Calculated properties

formula  space group  case  functional  remark  result
InPS$_{4}$  No. 12  -  r2SCAN+rVV10  -  B/G ratio 1.80; speed of sound (longitudinal) 3.75 km/s; transverse speed of sound 2.12 km/s; average speed of sound 2.36 km/s; Debye characteristic temperature 248 K; minimum lattice thermal conductivity 0.55 W/mK
Sr$_{2}$MnHfO$_{6}$  No. 12  -  r2SCAN+U shifted to the HSE06 gap  -  threshold energy for direct absorption of 1 per micrometer 3.82 eV; calculated absorption onset relative to the band gap 0.34 eV; threshold energy for direct absorption of 10 per micrometer 3.95 eV; direct optical absorption coefficient α at λ = 589 nm 0.00 per μm; limiting efficiency of a 0.5-micrometre-thick solar cell based on the direct absorption spectrum 0.4 %
NbCu$_{2}$  No. 139  -  rSCAN  -  near-Fermi-level density of states (DOS, window half-width ≈ 0.2 eV) 0.694 states/eV per atom; average v$_{F}$ 5.884 10⁵ m/s
amorphous Nb32Ba9Te59 oxide  -  -  r2SCAN with HSE06's shift  a learned potential made the glass  calculated Tauc gap energy E$_{T}$ 3.632 eV; refractive index at 633 nm 2.124
Cu2CdGeTe4  I-42m  (001) surface  r2SCAN+rVV10  -  E$_{vac}$ − E$_{VBM}$ 4.83 eV
Sc$_{2}$HfC$_{2}$  No. 164  -  r2SCAN+D4  the magnetic order is undecided  net magnetization 0.07 Bohr magnetons per atom
Cs2Au2TiTe4  C222  at 300 K  r2SCAN+rVV10  -  phonon frequency below which 50% of the heat is carried for a grain size of 100 nm 20 1/cm; phonon frequency below which 90% of the heat is carried for a grain size of 100 nm 43 1/cm
LiCaP  No. 187  on the lattice of LiSrP  r²SCAN  -  mean nearest-neighbour (NN) spacing 2.735 angstrom; Ca-site bond length averaged over the 12 nearest neighbours 3.260 angstrom
Cu$_{4}$TiS$_{4}$  No. 121  -  r2SCAN+rVV10  -  mean atomic volume 16.9 A^3/atom
Pd3PtAl3Ge  R3  -  r²SCAN  -  mean atomic volume 14.6 A^3/atom
scheelite-type barium tungstate  -  p-type conduction  r2SCAN+SOC  The holes are so heavy that they may hop rather than move in bands, which the calculation assumes  maximum power factor divided by relaxation time at room temperature 16 ×10¹⁰ W/(m K² s); maximum power factor divided by relaxation time at 600 K 20 ×10¹⁰ W/(m K² s); maximum power factor divided by relaxation time at 900 K 19 ×10¹⁰ W/(m K² s)
Ti$_{3}$NiN  No. 63  -  r²SCAN  -  nearest-neighbour Ti–N distance 2.08 angstrom; nearest-neighbour Ti–Ni distance 2.49 angstrom
La$_{2}$Zn$_{5}$Al$_{3}$  No. 72  -  r²SCAN  -  average La Bader charge 1.43 e; average Zn Bader charge -0.91 e; average Al Bader charge 0.56 e
Rb$_{2}$InTiCl$_{6}$  No. 14  -  r2SCAN+U+rVV10  -  magnitude of C$_{Q}$(In) 26.9 MHz; position of the highest-frequency peak in the indium NQR spectrum 4.37 MHz; EFG V$_{zz}$ (Ti) 8.50 ×10²¹ V/m²; η of the EFG at Ti 0.15; magnitude of C$_{Q}$(Ti) 50.8 MHz; position of the highest-frequency peak in the titanium NQR spectrum 10.9 MHz
FeCo$_{3}$Al$_{2}$  No. 123  (100) slab, terminated by FeAl$_{2}$ over 3 Co and, on the other side, terminated by 3 Co over FeAl$_{2}$  r²SCAN  -  average surface energy 2.81 J m-2; mean direction-averaged surface stress (tensile positive) 2.3 N/m
Cs3TbDy2Se6  C2/m  -  r2SCAN+rVV10  -  hole eff. mass (a direction) 0.54 m_0; hole eff. mass (b direction) 0.55 m_0; effective mass of holes along c* 4.0 m_0